Computed values

crystal	space group	theory	result
V$_4$Ru$_5$Si	P4/mmm	r2SCAN	magnetisation 0.29 T; spin polarisation at Fermi level 70 %
La$_2$Ni$_3$IrGe$_4$	P$\bar{4}$m2	r2SCAN	magnetisation 0.038 T; spin polarisation at Fermi level 12 %
K$_6$NpO$_6$	R$\bar{3}$	r2SCAN+U	magnetisation 0.048 T
Li$_3$U$_3$S$_8$	R$\bar{3}$m	r2SCAN	magnetisation 0.17 T; spin polarisation at Fermi level 100 %
Cs$_2$NbBr$_6$	Fm$\bar{3}$m	r2SCAN+rVV10	magnetisation 0.038 T
LiYbNb$_2$O$_6$F	I$\bar{4}$m2	r2SCAN	magnetisation 0.028 T; spin polarisation at Fermi level -86 %
RbKVCl$_6$	C2	r2SCAN+U+rVV10	magnetisation 0.041 T
NiSO$_4$	Cmcm	r2SCAN+U+rVV10	magnetisation 0.00 T; lead of parallel spins over the best other order -10 meV per magnetic atom
monoclinic UCl3F	C2/m	r2SCAN+rVV10	magnetisation 0.20 T
Ni2CoAl	F-43m	r2SCAN	magnetisation 0.64 T; spin polarisation at Fermi level -59 %
Tl$_2$Fe$_2$Br$_7$	Cm	r2SCAN+U+rVV10	magnetisation 0.030 T
ordered La$_3$In$_{0.5}$Al$_{0.5}$	P4/mmm	r2SCAN	magnetisation 0.050 T; spin polarisation at Fermi level 14 %
Ce$_5$Cu$_{19}$P$_{12}$	P31m	r2SCAN	magnetisation 0.030 T; spin polarisation at Fermi level -7 %
ZrTiCoIr	F$\bar{4}$3m	r2SCAN	magnetisation 0.32 T; spin polarisation at Fermi level 59 %
Fe6GaGe	P4/mmm	r2SCAN	magnetisation 1.81 T; spin polarisation at Fermi level -35 %
Ni7Pd	P-6m2	r2SCAN	magnetisation 0.70 T; spin polarisation at Fermi level -80 %
Na$_2$TiF$_5$	P2$_1$/c	r2SCAN+U	magnetisation 0.11 T
Rb2PuS3	C2/m	r2SCAN+rVV10	magnetisation 0.26 T
BaTiCuAs$_2$	I$\bar{4}$m2	r2SCAN	magnetisation 0.085 T; spin polarisation at Fermi level 64 %
CuFe(PO4)2	R3	r2SCAN+U	magnetisation 0.083 T
Mn$_3$Co	P4/mmm	r2SCAN	magnetisation 1.12 T; spin polarisation at Fermi level 25 %
K$_2$PbUCl$_8$	P2/m	r2SCAN+U	magnetisation 0.056 T
Ac$_6$PuO$_{12}$	R$\bar{3}$	r2SCAN	magnetisation 0.067 T
Pa$_3$TeBr$_7$	P3m1	r2SCAN+rVV10	magnetisation 0.19 T
TiMnFeSn	F$\bar{4}$3m	r2SCAN	magnetisation 0.91 T; spin polarisation at Fermi level -17 %
C$_{18}$H$_{32}$CuN$_2$O$_{16}$	P$\bar{1}$	r2SCAN+rVV10	magnetisation 0.020 T
Np$_2$VCl$_8$	C2/m	r2SCAN+U+rVV10	magnetisation 0.21 T
AgCu$_3$Cr$_8$Se$_{16}$	R3m	r2SCAN	magnetisation 0.43 T; spin polarisation at Fermi level 49 %
MnAmTeO$_6$	C2/c	r2SCAN+U	magnetisation 0.98 T
Cs$_2$NpO$_2$F$_4$	C2/m	r2SCAN	magnetisation 0.064 T
TlCoGaF6	C2	r2SCAN+U	magnetisation 0.24 T
K$_3$VF$_6$	C2/m	r2SCAN+U	magnetisation 0.14 T